VRuAs in F-43m, (110) surface, ending in VRuAs over VRuAs by r²SCAN → half the trace of the surface stress tensor (tensile positive) 2.7 N/m
Ca2Zn10Al in Pnnm by r²SCAN → Zn–Zn nearest-neighbor distance 2.30 angstrom, d<sub>NN</sub>(Zn–Al) 2.41 angstrom, d<sub>NN</sub>(Ca–Zn) 2.98 angstrom
MnPt5 in Cmmm, -2% biaxial strain in the (010) plane by PET-OMat-S (machine-learned potential) (remark: without LO-TO splitting) → ω<sub>max</sub>(Γ) 208 cm-1
tetragonal neodymium oxide fluoride in P4/nmm, no. 129 by GGA-PBEsol → magnetization M 1.0 μB per atom
tetragonal SrIrGa<sub>3</sub> in I4mm, no. 107 by r²SCAN → ε<sub>2</sub>^inter(0.5 eV) 52, ε<sub>2</sub>^inter(0.75 eV) 40, ε<sub>2</sub>^inter(1 eV) 40, ε<sub>2</sub>^inter(1.25 eV) 43, ε<sub>2</sub>^inter(1.5 eV) 29, ε<sub>2</sub>^inter(2 eV) 14
amorphous SiMgO<sub>x</sub> (Si:Mg = 78:22) by r2SCAN+rVV10 (remark: a learned potential made the glass) → specific heat capacity in the harmonic approximation at 100 K 0.273 kJ/(kg K), specific heat capacity in the harmonic approximation at 150 K 0.432 kJ/(kg K), specific heat capacity in the harmonic approximation at 200 K 0.563 kJ/(kg K), specific heat capacity in the harmonic approximation at 250 K 0.673 kJ/(kg K), specific heat capacity in the harmonic approximation at 300 K 0.763 kJ/(kg K), specific heat capacity in the harmonic approximation at 400 K 0.899 kJ/(kg K)
monoclinic C<sub>10</sub>H<sub>16</sub>N<sub>6</sub>NiO<sub>6</sub> in P2<sub>1</sub>/c, no. 14 by r2SCAN+rVV10 → E<sub>VBM</sub> − E<sub>VBM</sub>(opposite spin) 0.88 eV, fully spin-polarised energy range at the bottom of the conduction band 0.07 eV
Ba3Cu2Si4 in C2/m by r²SCAN → ε<sub>2</sub>^inter(0.5 eV) 21, ε<sub>2</sub>^inter(0.75 eV) 25, ε<sub>2</sub>^inter(1 eV) 15, ε<sub>2</sub>^inter(1.25 eV) 15, ε<sub>2</sub>^inter(1.5 eV) 12, ε<sub>2</sub>^inter(2 eV) 7.0